Computed values

r2SCAN+rVV10 predicts that Ca1 Nb1 Rh1 in P4/nmm has a modulus of rigidity (G) of 31.4 GPa, an E of 82.6 GPa, a Poisson's coefficient ν of 0.31, a theoretical density of 6.17 g/cm3, a K of 72.8 GPa and a universal anisotropy index A^U of 2.1.
DFT (r2SCAN) predicts that VWPt14 in P4/mmm has a vanadium 3d occupation number per atom of 3.7, an occupied V 3d band centre relative to E$_{F}$ of -2.32 eV, a tungsten 5d occupation number per atom of 4.7, an occupied W 5d band centre relative to E$_{F}$ of -4.05 eV, a platinum 5d occupation number per atom of 8.9 and an occupied Pt 5d band centre relative to E$_{F}$ of -3.62 eV.